{"formula": "intermetallic TaPd₆Sn", "sg": "No. 123", "xc": "r²SCAN", "volume [Å³/atom]": 16}
{"formula": "SrSnO₃–KTaₓNb₁₋ₓO₃ (x = 0.5) heterointerface, pseudomorphic on SrSnO₃(001)", "xc": "a dielectric-dependent hybrid+SOC", "valence band offset of the first layer with respect to the second layer [eV]": -0.642, "computed band gap Eg of the first layer [eV]": 4.281, "computed band gap Eg of the second layer [eV]": 3.181}
{"formula": "sodium lithium titanium selenide (Na₃LiTi₂Se₆)", "sg": "No. 12", "xc": "r2SCAN+SOC", "r2SCAN Eg w/ SOC [eV]": 0.72}
{"formula": "rubidium gold fluoride (RbAuF₆)", "sg": "No. 166", "xc": "r²SCAN", "closest Au–F contact distance [Å]": 1.91, "closest Rb–F contact distance [Å]": 2.96}
{"formula": "tantalum rhodium germanide (TaRhGe)", "sg": "No. 62", "xc": "r²SCAN", "absorptive part of the interband relative permittivity at 3 eV": 18, "absorptive part of the interband relative permittivity at 5 eV": 9.9}
{"formula": "Ca₂GeP₂", "sg": "No. 36", "xc": "r²SCAN", "upper bound on the polarization switching barrier [meV per atom]": 100, "potential-well depth of the polar phase (upper limit) [meV per atom]": 100, "energy of the nonpolar reference structure relative to the polar phase [meV per atom]": 100}
{"formula": "Tl(H2)(SeH)", "sg": "P21/c", "xc": "r2SCAN+SOC", "spin-orbit-induced spin splitting in the valence band [meV]": 0.00, "VB spin-splitting coefficient α [eV Å]": 0.00, "spin splitting ΔCB [meV]": 0.00, "conduction-band spin-splitting constant α [eV Å]": 0.00}
{"formula": "intermetallic Ti₄Mn₃Ru", "sg": "No. 123", "xc": "r²SCAN", "real relative permittivity (n² − k²) at 633 nm": 6.1, "absorptive part ε2 of the complex permittivity for 633 nm light": 21}
{"formula": "yttrium iron sulfide (YFe₂S₃)", "sg": "No. 164", "xc": "PET-OMat-S (machine-learned potential)", "remark": "not the ground state", "E_form [eV per atom]": -0.8}
{"formula": "intermetallic FeCo₆", "sg": "No. 12", "xc": "r²SCAN", "maximum magnetic moment on an individual atom [Bohr magnetons]": 2.96, "net magnetization [T]": 2.16, "magnitude of the spin polarisation P at the Fermi energy [%]": 69, "magnetic energy difference ΔE = E_other − EFM (lowest-energy other order) [meV per magnetic atom]": 174}
{"formula": "intermetallic FeAuNi", "sg": "No. 107", "xc": "r²SCAN", "min. optical phonon freq. at Γ (imag. as negative) [1/cm]": 104.3}
{"formula": "GaSe on TeO2", "xc": "HSE06 with r2SCAN's spin-orbit shift", "computed band gap Eg of the bottom layer [eV]": 3.665, "computed band gap Eg of the top layer [eV]": 2.983}
{"formula": "double perovskite Ba₂DySbO₆", "case": "F-for-O substitution (F_O)", "xc": "r2SCAN with HSE06 band edges", "ZPL for capture of a valence-band hole (initial charge state -1) [eV]": 3.81, "reorganisation energy λ for hole capture by a centre of charge -1 [eV]": 1.52, "average phonon energy for hole capture in charge state -1 [meV]": 55, "lower-bound Huang-Rhys factor for capture of a hole by the defect with charge -1": 27.7, "peak emission energy Eem for hole capture at charge -1 (if radiative) [eV]": 2.29}
{"formula": "barium magnesium sulfide (BaMgS₂)", "sg": "No. 62", "xc": "r2SCAN+rVV10", "zz component of the Ba electric-field-gradient tensor in its principal axis system [×10²¹ V/m²]": 2.44, "barium electric field gradient (EFG) asymmetry parameter": 0.02, "Ba NQCC (absolute value) [MHz]": 13.9, "highest-frequency Ba NQR line [MHz]": 6.95, "zz component of the Mg electric-field-gradient tensor in its principal axis system [×10²¹ V/m²]": 0.94, "magnesium electric field gradient (EFG) asymmetry parameter": 0.06}
{"formula": "amorphous Si63Ta37 oxynitride with 12% N", "xc": "a learned potential", "density ρ [g/cm³]": 4.150, "number density of atoms [atoms/nm³]": 65.315, "average cation coordination number": 4.406}
{"formula": "amorphous Ni50B33W17", "xc": "r²SCAN", "remark": "a learned potential made the glass; this method failed its lab check", "total thermal conductivity λ at T = 100 K [W m-1 K-1]": 1.91, "total thermal conductivity λ at T = 150 K [W m-1 K-1]": 2.73, "total thermal conductivity λ at T = 200 K [W m-1 K-1]": 3.49, "total thermal conductivity λ at T = 250 K [W m-1 K-1]": 4.24, "total thermal conductivity λ at T = 400 K [W m-1 K-1]": 6.44, "total thermal conductivity λ at T = 500 K [W m-1 K-1]": 7.90}
{"formula": "C₁₆H₂₂N₂O₂₀P₄Zn₃", "sg": "No. 2", "xc": "HSE", "computed 1L band gap [eV]": 4.24}
{"formula": "intermetallic La₂CoNi", "sg": "No. 160", "xc": "r2SCAN+rVV10", "avg. Bader vol. (La) [Å3]": 32.8, "avg. Bader vol. (Co) [Å3]": 18.7, "avg. Bader vol. (Ni) [Å3]": 17.9}
{"formula": "Y₄Mo₂Si₃C₃", "sg": "No. 15", "xc": "r²SCAN", "occupied C 2p band center relative to the Fermi level [eV]": -3.24}
{"formula": "BaCoNiAs2", "sg": "I-4m2", "xc": "r²SCAN", "min. optical phonon freq. at Γ (imag. as negative) [1/cm]": 93.00}
{"formula": "zirconium phosphide (ZrP₂)", "sg": "No. 62", "xc": "r²SCAN", "⟨q_Bader⟩(Zr) [e]": 1.79, "⟨q_Bader⟩(P) [e]": -0.90}
{"formula": "CIN", "sg": "R3m", "case": "at 1 GPa", "xc": "rVV10", "hole effective mass (harmonic mean over directions) [m₀]": 2.270}
{"formula": "Hf3Ni4Sb4", "sg": "I-42m", "xc": "r²SCAN", "hole eff. mass (ab plane) [m₀]": 0.61, "mh* along c [m₀]": 1.4}
{"formula": "intermetallic ThRu₃", "sg": "No. 194", "xc": "r²SCAN", "E_form [eV per atom]": 0.0}